Simulation summary

* VCr3B2 (space group Fmm2): r²SCAN+rVV10 unit cell volume 227.4 Å³, number of atoms in the cell 24
* Pb2HfTiO6 (space group P4mm): PBE unit cell volume 139.1 Å³, number of atoms in the cell 10
* YNiHfN3 (space group Pnma): r2SCAN unit cell volume 275.8 Å³, number of atoms in the cell 24, volume per atom 11.49 Å³
* CdBiSb (space group P3m1): r²SCAN+rVV10 unit cell volume 87.36 Å³, number of atoms in the cell 3, volume per atom 29.12 Å³
* NbIrCo2 (space group Ama2): BEEF-vdW (remark: doubtful) unit cell volume (Z = 4) 213.1 Å³
* Pb3Sn2Se2Te3 (space group R3m): MACE-MPA-0 (machine-learned potential) unit cell volume (hexagonal axes, 30 atoms) 969.3 Å³
* B1 BaTe: PBE unit cell volume 354.1 Å³, number of formula units Z 4
* K2CdSbH (space group P21/m): r2SCAN unit cell volume (10 atoms) 289.9 Å³
* ZnGeAs2 (space group R3m): SevenNet-l3i5 (machine-learned potential) unit cell volume (hexagonal axes) 285.0 Å³, number of formula units Z 3
* TaAl (space group C2/m): PBE unit cell volume 136.0 Å³, number of formula units Z 4, volume per atom 17.00 Å³
* Hf2TiC3 (space group Immm): PET-OMAD-S (machine-learned potential) unit cell volume (12 atoms) 138.2 Å³, volume per atom 11.52 Å³
* BaCeAu2Sn2 (space group P-3m1): r2SCAN unit cell volume 169.6 Å³, number of atoms in the cell 6
* InSb3Se3Te3 (space group Cm): PBE+D3(BJ) unit cell volume (Z = 2) 584.8 Å³, volume per atom 29.24 Å³
* Sc2SbTe2 (space group R-3m): r²SCAN+rVV10 unit cell volume (hexagonal axes) 436.8 Å³, number of formula units Z 3
* Sr2Pd2Ag (space group Immm): MACE-MPA-0 (machine-learned potential) unit cell volume (10 atoms) 253.0 Å³
* TaV2Rh3Ni6 (space group C2/m): HSE06 unit cell volume (Z = 2) 289.3 Å³, volume per atom 12.05 Å³